Calculated properties

Compound	Symmetry	Method	Remark	Result
CdBe<sub>4</sub>Au<sub>3</sub>	R3	GGA-PBE	-	volume of the unit cell (hexagonal axes, Z = 3) 324.1 Å³; volume per atom 13.51 Å³
RuMn<sub>2</sub>Al<sub>3</sub>	P4/mmm	r²SCAN	doubtful	cell volume 81.40 Å³; number of atoms in the cell 6; volume per atom 13.57 Å³